{"formula": "La3SnO2", "sg": "I4/mmm", "xc": "r2SCAN+rVV10, for the best-conducting or the mean polarisation", "remark": "above a zero of ε1 at 0.95 eV that is too damped to count", "lowest plasmon energy for the most conductive or the average polarisation [eV]": 8.66}
{"formula": "cubic SrMoO3", "sg": "Pm-3m", "xc": "r2SCAN, for the best-conducting or the mean polarisation", "lowest plasmon energy for the most conductive or the average polarisation [eV]": 2.50}
{"formula": "Mg3Zr9C2N10", "sg": "P31m", "xc": "r2SCAN, for the best-conducting or the mean polarisation", "remark": "above a zero of ε1 at 1.23 eV that is too damped to count", "lowest plasmon energy for the most conductive or the average polarisation [eV]": 15.04}
{"formula": "YSnS2", "sg": "R-3m", "xc": "r2SCAN+rVV10, for the best-conducting or the mean polarisation", "remark": "above a zero of ε1 at 2.04 eV that is too damped to count", "lowest plasmon energy for the most conductive or the average polarisation [eV]": 16.62}
{"formula": "Heusler Ni2TaAl", "xc": "r2SCAN, for the best-conducting or the mean polarisation", "remark": "above a zero of ε1 at 1.52 eV that is too damped to count", "lowest plasmon energy for the most conductive or the average polarisation [eV]": 16.78}
{"formula": "TlTcO3", "sg": "Pm-3m", "xc": "r2SCAN, for the best-conducting or the mean polarisation", "remark": "above a zero of ε1 at 2.05 eV that is too damped to count", "lowest plasmon energy for the most conductive or the average polarisation [eV]": 12.13}
{"formula": "W4Mo5", "sg": "I4/mmm", "xc": "r2SCAN, for the best-conducting or the mean polarisation", "remark": "above a zero of ε1 at 1.50 eV that is too damped to count", "lowest plasmon energy for the most conductive or the average polarisation [eV]": 10.77}